Calculated properties

At the r2SCAN+rVV10 with HSE06 band edges level, P4/mmm MnIr(112) on a F-43m GaP(110) substrate (remark: this method failed a lab check: a barrier's change between two metals on one substrate) shows an electron barrier of 1.38 eV and a hole barrier of 0.832 eV.
According to r2SCAN, substitutional O on the As site at the TiN(001)/In0.5Ga0.5As(001) interface (sheet concentration of 1.44×10¹⁴ atoms/cm²) (remark: the Fermi level reaches a band edge; an idealized interface; this method failed its lab check on Si and Ge) has an electron barrier of -0.54 eV and a hole barrier of 0.83 eV.
At the r2SCAN+rVV10 with HSE06 band edges level, P21/c Co2Al9(101) on a Pn-3m Cu2O(111) substrate (remark: this method failed a lab check: a barrier's change between two metals on one substrate) shows an electron barrier of 0.845 eV and a hole barrier of 1.11 eV.
According to r2SCAN with HSE06 band edges, TiSi2 in contact with Ge(001) has an electron barrier of 0.390 eV and a hole barrier of 0.263 eV.